First-principles data

- In₂B₃N₅ (Imm2): r2SCAN meta-GGA volume of the unit cell (Z = 2) 180.0 Å³
- Co₃Rh (Cmmm): MACE-MPA-0 (machine-learned potential) volume of the unit cell (8 atoms) 96.05 Å³
- HgCdTe₂ (P4̄m2): DFT (PBEsol) volume of the unit cell 137.7 Å³, number of formula units Z 1, volume per atom 34.44 Å³
- PdSrNaH₃ (Imm2): r2SCAN meta-GGA volume of the unit cell (12 atoms) 176.6 Å³
- ordered Sn₀.₇₅Ge₀.₂₅Se₂ (P3̄m1): PBE+D3(BJ) volume of the unit cell (12 atoms) 296.3 Å³
- AlB2-type zirconium boride: PET-OMat-S (machine-learned potential) volume of the unit cell 30.89 Å³, number of atoms in the cell 3
- Fe₃LaSrO₇ (Cmm2): PBE+U volume of the unit cell (48 atoms) 730.6 Å³
- InPd₃Zr₈ (P4/mmm): r2SCAN meta-GGA volume of the unit cell 248.9 Å³, number of atoms in the cell 12
- Ba2ZnSn (Imm2): HSE06 hybrid DFT volume of the unit cell 275.6 Å³, number of formula units Z 2
- NiPdCo₂ (Cmmm): DFT (PBEsol) volume of the unit cell (8 atoms) 92.85 Å³, volume per atom 11.61 Å³
- ordered Hf₀.₅Ti₀.₅O₂ (Pmc2₁): DFT (PBEsol) volume of the unit cell 219.7 Å³, number of atoms in the cell 12, volume per atom 18.31 Å³
- B2 MnNi: DFT (PBEsol) volume of the unit cell 23.62 Å³, number of atoms in the cell 2
- Nb₆P₂N (C2/m): r2SCAN meta-GGA volume of the unit cell (Z = 2) 270.7 Å³
- SnGeSSe₃ (P3m1): PBE+D3(BJ) volume of the unit cell 139.0 Å³, number of formula units Z 1
- wurtzite zinc monoxide: PET-OMat-S+D3(BJ) (machine-learned potential) volume of the unit cell (4 atoms) 48.53 Å³, volume per atom 12.13 Å³
- CsCl-type AgLi (Pm3̄m): DFT (PBE) volume of the unit cell 31.97 Å³, number of atoms in the cell 2, volume per atom 15.99 Å³
- NiCr₃P₄ (Cm): PET-OMat-S (machine-learned potential) volume of the unit cell (Z = 4) 396.1 Å³
- ZnBiO₃ (R3): r2SCAN meta-GGA volume of the unit cell (hexagonal axes) 380.4 Å³, number of formula units Z 6, volume per atom 12.68 Å³
- Ca₂NBr (calcium nitride bromide) (R3̄m): DFT (PBEsol) volume of the unit cell (hexagonal axes, 12 atoms) 238.5 Å³
- GeC₂N₄ (Pn3̄m): PET-OMat-S (machine-learned potential) volume of the unit cell 329.8 Å³, number of atoms in the cell 14
- MgCd2Se2S (Cc): r2SCAN meta-GGA volume of the unit cell (24 atoms) 641.8 Å³
- C24H18N6 (P-1): PET-OMat-S+D3(BJ) (machine-learned potential) volume of the unit cell (Z = 1) 486.7 Å³
- Ga₄IrNiSr₂ (Amm2): r2SCAN meta-GGA volume of the unit cell 332.3 Å³, number of formula units Z 2, volume per atom 20.77 Å³
- Ca2MgHgBi4 (I-4m2): MACE-MPA-0 (machine-learned potential) volume of the unit cell (16 atoms) 481.7 Å³, volume per atom 30.10 Å³